Q: What does DFT-r2SCAN give for NbPd4 [I4/m, tetragonal]?
A: The resistivity temperature coefficient α at 300 K is 0.36 % per K, the ρ(77 K) is 4.0 μΩ-cm, the ρ_wire (8 nm, 300 K, best of three axes) is 39 μΩ-cm, the current-weighted carrier mean free path ℓ (300 K) is 6.1 nm, the transport relaxation time τtr (Drude model, 300 K) is 14 fs and the κel at 300 K from the Wiedemann–Franz relation is 30 W/m·K.